alpha-dimanganese silicate was studied in optB86b-vdW, where its volume of the unit cell equals 322.3 Å³ and its number of formula units Z equals 4. La11Ni4Si6 [C2/m] was studied in r²SCAN, where its volume of the unit cell (42 atoms) equals 1092 Å³. Ta2V4AsP5 [Cm] was studied in r²SCAN, where its volume of the unit cell equals 345.2 Å³, its number of formula units Z equals 2 and its volume per atom equals 14.38 Å³. Within r²SCAN, TiTa2CAs [Cmcm] is found to have a volume of the unit cell of 284.6 Å³ and a number of formula units Z of 4. Within GAM, RuInPb [Imma] is found to have a volume of the unit cell (12 atoms) of 289.9 Å³. Within PBEsol, SbSI (antimony sulphoiodide) [P2_1/m] is found to have a volume of the unit cell of 386.2 Å³, a number of atoms in the cell of 12 and a volume per atom of 32.18 Å³. SrHfZn3CdSb4 [Pm] was studied in PBEsol, where its volume of the unit cell (Z = 1) equals 239.8 Å³. Within LDA, Zr2HfS2Se4 [P3m1] is found to have a volume of the unit cell (Z = 1) of 204.1 Å³. Within PET-OMat-S (machine-learned potential), LaMn2Ge [R-3m] is found to have a volume of the unit cell (hexagonal axes) of 233.0 Å³ and a number of atoms in the cell of 12. Within r²SCAN, CsK2Pd2H3 [I4/mmm] is found to have a volume of the unit cell (Z = 2) of 358.2 Å³. Al2Si2O7 [P-1] was studied in r²SCAN, where its volume of the unit cell (22 atoms) equals 180.8 Å³. Within r2SCAN+rVV10, Ta10Te5Se13 [Cm] is found to have a volume of the unit cell (56 atoms) of 1238 Å³. AsSeI [P2_1/c] was studied in r2SCAN+rVV10, where its volume of the unit cell (Z = 4) equals 360.4 Å³ and its volume per atom equals 30.03 Å³. Ti6N [P-31m] was studied in optB88-vdW, where its volume of the unit cell equals 107.0 Å³ and its number of atoms in the cell equals 7. Within r²SCAN, Li2InNiF8 [Cmmm] is found to have a volume of the unit cell (Z = 2) of 263.3 Å³. Within r²SCAN, NbN (niobium(III) nitride) [I4/m] is found to have a volume of the unit cell (16 atoms) of 209.4 Å³ and a volume per atom of 13.09 Å³. TaMnCoGa [F-43m] was studied in r²SCAN, where its volume of the unit cell equals 204.8 Å³ and its number of formula units Z equals 4. Within r2SCAN+rVV10, Cs2TeSe3 [P-3] is found to have a volume of the unit cell of 531.4 Å³ and a number of formula units Z of 2. Within r2SCAN+U, Tl2MoF5 [C2/c] is found to have a volume of the unit cell of 578.6 Å³ and a number of atoms in the cell of 32. Within r2SCAN+rVV10, MnSn2SbTe5 [Cmc21] is found to have a volume of the unit cell of 1119 Å³ and a number of atoms in the cell of 36. SrSnF6 [Fm-3m] was studied in r²SCAN, where its volume of the unit cell equals 671.4 Å³ and its number of atoms in the cell equals 32. Within r²SCAN, PbCu2(TeO3)2Cl2 [P2_1] is found to have a volume of the unit cell of 438.6 Å³ and a number of formula units Z of 2. Within r²SCAN, Ag5Pd3 [P2/m] is found to have a volume of the unit cell (Z = 1) of 130.2 Å³ and a volume per atom of 16.28 Å³. Al2PAs [P3m1] was studied in PET-OMat-S (machine-learned potential), where its volume of the unit cell equals 266.1 Å³ and its number of atoms in the cell equals 12.